r2SCAN gives SrNiPdAl5 [Imm2] an elastic tensor component C11 of 151 GPa, an elastic tensor component C12 of 58.1 GPa, an elastic tensor component C13 of 36.4 GPa, an elastic tensor component C22 of 164 GPa, an elastic tensor component C23 of 57.5 GPa and an elastic tensor component C33 of 134 GPa. derived from HSE06, and from the study of doping limits (r2SCAN+rVV10, against HSE06's band edges) gives SrSmSbS4 [Pnma] a doping-limit window width of 0.72 eV. r2SCAN predicts that Sr3Rh4Ge4 [I-43m] has a nearest-neighbour bond length d(Rh–Ge) of 2.41 Å and a nearest-neighbour bond length d(Sr–Ge) of 3.16 Å. r2SCAN gives cubic AlN [F-43m] (+4.5% uniaxial strain along [001], other dimensions held) a ⟨d_NN⟩ of 1.920 Å, a min. Al–1NN distance of 1.920 Å and a maximum first-shell bond length around aluminum of 1.920 Å. r2SCAN gives monoclinic Ag2Mn3S6 [C2/m] an electric field gradient V_zz at Ag of -8.97 ×10²¹ V/m² and an EFG asymmetry parameter η at the Ag site of 0.26. dielectric-dependent PBE0 gives amorphous HfO1.22N0.52/4H-SiC (remark: a learned potential made the glass) a calculated electronic band gap of the insulating layer of 4.310 eV. r2SCAN predicts that Sc2Cu2Ga [P4/mbm] has a G of 43.6 GPa, an elastic modulus (E) of 114 GPa, a Poisson's ratio (μ) of 0.31, a theoretical density of 5.68 g/cc, a B of 97.9 GPa and a universal elastic anisotropy index of 0.86. r2SCAN gives tetragonal Y5Pd2Bi [I4/mcm] a size of the Bi NMR quadrupolar coupling C_Q of 28.6 MHz and a frequency of the uppermost Bi NQR line of 4.77 MHz.